First-principles data

MgSc5Cu3Ni3 (Imm2) was studied in PET-OMat-S (machine-learned potential), where its unit-cell volume (Z = 2) equals 389.5 Å³.
In₃Ga₂N₅ (I-4m2) was studied in r2SCAN, where its unit-cell volume equals 276.9 Å³ and its number of formula units Z equals 2.
Within r2SCAN, GaS (I4/mcm) is found to have a unit-cell volume of 338.7 Å³, a number of atoms in the cell of 16 and a volume per atom of 21.17 Å³.
Within BEEF-vdW, Li₂SiS₃ (Cmc2₁) is found to have a unit-cell volume of 472.1 Å³, a number of atoms in the cell of 24 and a volume per atom of 19.67 Å³.
Within PET-OMat-S (machine-learned potential), InGaSb₂ (P3m1) is found to have a unit-cell volume (4 atoms) of 133.5 Å³ and a volume per atom of 33.36 Å³.
BaCo₂C₂ (I4/mmm) was studied in MS1, where its unit-cell volume equals 132.3 Å³ and its number of formula units Z equals 2.
Within HSE06, La₂PTe (R-3m) is found to have a unit-cell volume (hexagonal axes, Z = 3) of 365.5 Å³.
LiCaC₂N (C2/m) was studied in PBEsol, where its unit-cell volume equals 247.2 Å³ and its number of atoms in the cell equals 20.
Within r2SCAN, TaMo (Cmmm) is found to have a unit-cell volume of 66.99 Å³ and a number of atoms in the cell of 4.
hcp Re (P63/mmc) was studied in PBEsol, where its unit-cell volume (2 atoms) equals 29.11 Å³.
Within PBE, YFeGa (Pnma) is found to have a unit-cell volume (12 atoms) of 225.2 Å³.
LiPdH (P4/mmm) was studied in r2SCAN, where its unit-cell volume equals 29.91 Å³ and its number of atoms in the cell equals 3.